Computed values

compound & symmetry & system & method & result \\
\hline
Y3Pt2CuIn3 & P-62m & - & r2SCAN meta-GGA & intraband plasma frequency 3.98 eV; v_F,rms 4.59 ×10⁵ m/s; resistivity–mean free path product (ρλ) 16.9 ×10⁻¹⁶ Ω m²; minimum plasma frequency 3.02 eV; highest plasma frequency ω_p in any direction 5.42 eV; resistivity–mean free path product along the best axis 10.4 ×10⁻¹⁶ Ω m² \\
RuP2O7(010) surface & P-1 & O termination above O, from the bulk band edges & HSE06 hybrid DFT & E_vac − E_VBM 10.0 eV \\
Zr4NSe5 & C2/m & - & r2SCAN meta-GGA & mean Zr Bader volume 13.5 Å^3; mean N Bader volume 14.6 Å^3; mean Se Bader volume 28.6 Å^3 \\
WNi3Rh4 & Pmma & - & r2SCAN meta-GGA & 5d-projected electron count per W site in the occupied bands 4.8; barycentre of the filled part of the W 5d band referenced to the Fermi energy -3.63 eV; 3d-projected electron count per Ni site in the occupied bands 8.7; barycentre of the filled part of the Ni 3d band referenced to the Fermi energy -2.02 eV; 4d-projected electron count per Rh site in the occupied bands 8.3; barycentre of the filled part of the Rh 4d band referenced to the Fermi energy -3.18 eV \\